Computed values

- SrIr2P2 [P3221], (10-11) surface, ending in half a plane of SrIr over P, from the bulk band edges: HSE06 surface electron affinity 3.24 eV
- Cu4TiTe4 [I-42m]: r2SCAN with spin–orbit coupling (remark: The undoped crystal's own electrons and holes change the coefficient by 10 μV/K or more up to 10¹⁹ per cm³ at 900 K, and the second set's often at heavier doping and lower temperature too. Those values hang on the gap, and on giving electrons and holes the same relaxation time. r2SCAN usually makes a gap too narrow. HSE06 gives these bands a gap of 1.47 eV) intrinsic thermopower at 600 K 43 μV K⁻¹, intrinsic thermopower at 900 K 97 μV K⁻¹
- Cs4Ag3CuF12 [Im-3m]: r2SCAN formation energy per atom -2.17 eV per atom
- NaAuBaSe2 [P2/c]: r2SCAN one-third of the trace of the high-frequency dielectric tensor 5.077, polarization-averaged long-wavelength refractive index 2.253
- Cd2Hg4Se3S3 [P1], +1% biaxial strain in the (010) plane: PBEsol energy relative to the unstrained structure 1.171 meV atom⁻¹, average in-plane normal stress (+ tensile, − compressive) 0.769 GPa
- K3Mn(AsO4)2 [C2/m]: r2SCAN+U distance to the convex hull 15 meV atom⁻¹, mass density 3.65 g/cm³
- Sr3Ga3Ge2SbO14 [P321]: r2SCAN Vzz(Sb) -4.39 ×10²¹ V/m², antimony electric field gradient (EFG) asymmetry parameter 0.00, modulus of the antimony nuclear quadrupole coupling e²Qq/h 57.6 MHz, highest-frequency Sb NQR line 17.3 MHz
- NiFeSiO4 [Pnma]: r2SCAN+U volume 10.6 Å³/atom
- Ra6Bi2O11 [P1]: HSE06 calculated Eg (direct) 2.91 eV
- zircon-type hafnium orthosilicate, Cl interstitial defect, in the growth that favours it most: r2SCAN with HSE06 band edges defect formation energy at mid-gap 6.52 eV
- CsMnTe2 [C2/m]: r2SCAN+rVV10 largest sphere-integrated spin magnetic moment 3.93 μ_B
- ZnMnO(PO4) [C2/c], at 300 K: r2SCAN+U cutoff frequency for 50% of the phonon heat transport in 100 nm grains 138 cm-1, cutoff frequency for 90% of the phonon heat transport in 100 nm grains 612 cm-1